Sr2Ca2P2O [I4/mmm], calculated at 300 K
functional: DFT (r2SCAN)
lattice contribution to the thermal conductivity along a within one grain of size 100 nm: 3.0 W m-1 K-1
lattice thermal conductivity κL of an individual 100 nm crystallite along the b axis: 3.0 W m-1 K-1
intragrain lattice thermal conductivity along c for a grain size of 100 nm: 2.1 W m-1 K-1

tetragonal BaO2 (110)/tetragonal NiSi3P4 (100) stack, fit 2
functional: r2SCAN+rVV10
interfacial work of separation: 0.0586 J m-2
shortest nearest-neighbour distance across the interface: 3.23 Å
interfacial dipole energy: -1.60 eV

GaBrF [P-1]
functional: r2SCAN+rVV10
hole DOS mass mdh: 6.3 m₀
hole effective density of states (Nv) at 300 K: 4e+20 per cm³
energy offset between the first and second valence bands: 0.43 eV

Sr2NiSi3 [Pmm2]
functional: hybrid DFT (HSE06)
atomic volume: 22.1 Å^3/atom

amorphous Zn66In17W17 oxide
functional: r2SCAN+rVV10
remark: a learned potential made the glass
density (d): 6.253 g/cm^3
Young modulus: 87.304 GPa
cation coordination number (mean): 4.669
mean bond length ⟨d⟩: 1.995 Å
energy of formation: -1.797 eV per atom

Cd2P3I [C2/c]
functional: DFT (r2SCAN)
G: 28.8 GPa
Young modulus: 73.0 GPa
Poisson's ratio: 0.27
theoretical density: 5.07 g/cm^3
bulk modulus of elasticity: 51.3 GPa
elastic anisotropy (universal index): 0.22

AgScO2 [P2/c]
functional: DFT (r2SCAN)
theoretical density: 5.62 g/cm^3
energy relative to the most stable decomposition products: 102 meV per atom
cohesive energy: 5.54 eV per atom

In3AlP2As2 [Amm2], under uniaxial strain of +1.5% in the [001] direction, other dimensions fixed
functional: WC
calculated direct gap Eg,dir: 0.330 eV

BaIn4Te7 [Pmn2_1]
functional: r2SCAN+rVV10
formation energy from the elements: -0.69 eV per atom

Ba2GaGeN [P2_1/m], Mg_{Ga} center, under the most favorable growth conditions for the defect
functional: r2SCAN+rVV10 with HSE06 band edges
remark: further charges may be stable
defect formation energy at mid-gap: 0.94 eV

CrPt3 [Pm-3m], keeping the CrAu3 lattice
functional: rVV10
average DOS within approximately ±0.2 eV of the Fermi level: 1.707 states/eV per atom
average vF: 2.405 10⁵ m/s
DOS spin polarization near EF: 52.10 %
highest spin moment of any atom: 3.216 Bohr magnetons
expt.: unstrained CrPt3 (Pm-3m): ordered moment 2.22 μB (for Cr, 300 K, ordered alloy)

SrCu4Zn8 [I4/mmm]
functional: DFT (r2SCAN)
partial DOS of Sr 4d states at EF per eV and Sr atom: 1.10
partial DOS of Cu 3d states at EF per eV and Cu atom: 0.12
partial DOS of Zn 3d states at EF per eV and Zn atom: 0.008

largely disordered AlHf–a-Al2O3 interface, with 2 O/nm² at the interface
functional: DFT (r2SCAN)
remark: a learned potential made the glass; this method failed its lab check
effective work function: 3.456 eV

Fm-3m CrN(100) on Fm-3m BaSe(100)
functional: r2SCAN+rVV10 with HSE06 band edges
band offset VBM(CrN) − VBM(BaSe): 0.56 eV
band offset CBM(CrN) − CBM(BaSe): -0.49 eV

A-type Y2O3
functional: DFT (r2SCAN)
1D u_rms(Y) at 0 K: 0.035 Å
1D u_rms(O) at 0 K: 0.058 Å

CaUAs2 [R-3m]
functional: r2SCAN+rVV10
valence-band hole effective mass within the ab plane: 2.3 m₀
c-axis hole effective mass: 12 m₀